Computed values

CH3/Ge2/H with a hole density of 8×10¹² cm⁻² under 1.5% tensile strain; r2SCAN; Stark-induced change in the band gap 1 meV; gate bias -0.0452 V; capacitive effective thickness 1.73 nm
CN|Si1Ge1Si1|H at +0.5% strain with 25×10¹² holes per cm²; Quantum ESPRESSO (PBE, charged gate); Stark-induced change in the band gap -4 meV; gate bias -6.07 V; capacitive effective thickness 1.78 nm